## monoclinic Rb4SbTe11Zr6 (Pm), (100)-oriented surface
r2SCAN results
surface energy: 0.27 J/m2

## cubic P3SSn4 (Pm-3m), (100)-oriented surface
r2SCAN results
surface energy: 0.39 J/m2

## cubic InIrLa3 (Pm-3m), (100)-oriented surface
PBE results
surface energy: 0.56 J/m2

## B1 SbY, (100)-oriented surface
r2SCAN results
surface energy: 0.60 J/m2